Calculated properties

1. PrMgRh [Pnma]: r2SCAN elastic stiffness C44 33.1 GPa, elastic stiffness C55 26.5 GPa, elastic stiffness C66 31.8 GPa
2. LiSH·H$_{2}$O [C2/m, monoclinic]: r2SCAN+rVV10 elastic stiffness C44 5.6 GPa, elastic stiffness C55 12.7 GPa, elastic stiffness C66 16.3 GPa, elastic stiffness C15 10.0 GPa, elastic stiffness C25 5.6 GPa, elastic stiffness C35 -5.1 GPa
3. CrHf$_{2}$Rh [P4/mmm, tetragonal]: r2SCAN elastic stiffness C11 252 GPa, elastic stiffness C12 126 GPa, elastic stiffness C13 105 GPa, elastic stiffness C33 276 GPa, elastic stiffness C44 77.9 GPa, elastic stiffness C66 80.9 GPa
4. In$_{2}$MgRh$_{2}$ [Imma, orthorhombic]: r2SCAN elastic stiffness C11 197 GPa, elastic stiffness C12 64.7 GPa, elastic stiffness C13 49.6 GPa, elastic stiffness C22 227 GPa, elastic stiffness C23 52.5 GPa, elastic stiffness C33 161 GPa
5. K$_{3}$B$_{3}$O$_{4}$(OH)$_{4}$·2H$_{2}$O [Cmc2$_{1}$, orthorhombic]: r2SCAN elastic stiffness C44 9.5 GPa, elastic stiffness C55 12.2 GPa, elastic stiffness C66 19.4 GPa
6. Ba2SrCr2O6 [I4/mmm]: r2SCAN+U elastic stiffness C11 225 GPa, elastic stiffness C12 99.1 GPa, elastic stiffness C13 56.7 GPa, elastic stiffness C33 174 GPa, elastic stiffness C44 42.6 GPa, elastic stiffness C66 104 GPa
7. beta-MgO$_{4}$S: r2SCAN elastic stiffness C11 190 GPa, elastic stiffness C12 47.0 GPa, elastic stiffness C13 65.4 GPa, elastic stiffness C22 113 GPa, elastic stiffness C23 31.1 GPa, elastic stiffness C33 132 GPa
8. AuCu$_{2}$Sb$_{8}$Y$_{4}$ [I-42m, tetragonal]: r2SCAN elastic stiffness C11 122 GPa, elastic stiffness C13 58.7 GPa, elastic stiffness C33 85.5 GPa, elastic stiffness C66 31.0 GPa